DFT results

crystal & symmetry & system & theory & remark & result \\
\hline
Pt2NiCu3 & I41/amd & - & optPBE-vdW & - & near-Fermi-level density of states (DOS, window half-width ≈ 0.4 eV) 0.907 states/eV per atom \\
FePt$_2$Sn$_4$ & P$\bar{1}$ & nickel dopant on an iron site, 1/4 substitution & DFT (r2SCAN) & - & near-Fermi-level density of states (DOS, window half-width ≈ 0.4 eV) 0.349 states/eV per atom; spin polarisation near the Fermi level -4.04 %; total spin magnetic moment of the cell 2.985 Bohr magnetons; maximum site-projected spin moment 2.937 Bohr magnetons \\
Mn$_5$RbS$_8$ & C2/m & - & DFT (PBEsol) & - & near-Fermi-level density of states (DOS, window half-width ≈ 0.4 eV) 0.604 states/eV per atom; spin polarisation near the Fermi level -44.35 %; maximum site-projected spin moment 2.519 Bohr magnetons \\
ordered Hf$_{0.25}$Ti$_{0.75}$Se$_2$ & C2/m & P = 2 GPa & revTPSS & - & near-Fermi-level density of states (DOS, window half-width ≈ 0.4 eV) 0.262 states/eV per atom \\
Ba$_2$Cu$_4$O$_8$Y & Cmmm & lithium dopant on a copper site (site 1 of 2), 12.5% Li-doped & HSE12s & - & near-Fermi-level density of states (DOS, window half-width ≈ 0.4 eV) 0.129 states/eV per atom \\
MoSi$_4$TiW$_2$ & Pmm2 & arsenic dopant on a silicon site (next to 4 Mo, 6 Si and 2 W), 1/16 substitution & HSEsol & - & near-Fermi-level density of states (DOS, window half-width ≈ 0.4 eV) 0.345 states/eV per atom \\
CGe$_{10}$Si$_5$ & P1 & neutral silicon vacancy (site 3 of 5), 32-atom supercell & hybrid DFT (HSE06) & - & near-Fermi-level density of states (DOS, window half-width ≈ 0.4 eV) 0.117 states/eV per atom \\
AgAl$_5$Cu$_2$ & Cm & gallium dopant on an aluminum site (next to 3 Ag, 5 Al and 5 Cu), 1/15 substitution & DFT (PBEsol) & - & near-Fermi-level density of states (DOS, window half-width ≈ 0.4 eV) 0.287 states/eV per atom \\
AsGa$_3$NP & Cm & sulfur dopant on an arsenic site (site 1 of 2), 1/6 substitution & DFT (LDA) & - & near-Fermi-level density of states (DOS, window half-width ≈ 0.4 eV) 0.093 states/eV per atom \\
S$_6$TaW$_2$ & Cm & - & r2SCAN+D3(BJ)-ATM & - & near-Fermi-level density of states (DOS, window half-width ≈ 0.4 eV) 0.265 states/eV per atom \\
Ag$_3$Ba$_2$PdZn$_4$ & C222 & - & DFT (PBEsol) & - & near-Fermi-level density of states (DOS, window half-width ≈ 0.4 eV) 0.456 states/eV per atom; ω$_{max}$(Γ) of the simulation cell 172.6 1/cm \\
Fe3Pt12Cu & P4/mmm & - & DFT (LDA) & not the ground state & near-Fermi-level density of states (DOS, window half-width ≈ 0.4 eV) 1.014 states/eV per atom; spin polarisation near the Fermi level -28.64 %; maximum site-projected spin moment 3.221 Bohr magnetons \\
SrAuSbSe3 & P21/m & Na substituting for Sr, 1 in 4 & r2SCAN+SOC & - & near-Fermi-level density of states (DOS, window half-width ≈ 0.4 eV) 0.140 states/eV per atom \\
PdPtV$_6$ & Pm$\bar{3}$ & (1+1) SL & rev-vdW-DF2 & - & near-Fermi-level density of states (DOS, window half-width ≈ 0.4 eV) 1.299 states/eV per atom \\
CoAuCu4Sn6 & P-3m1 & at 20 GPa & TM & - & near-Fermi-level density of states (DOS, window half-width ≈ 0.4 eV) 0.341 states/eV per atom \\
Rh4CuZnGa2 & P4/mmm & Pt substituting for Cu, 1 in 4 & OFR2 & - & near-Fermi-level density of states (DOS, window half-width ≈ 0.4 eV) 0.623 states/eV per atom \\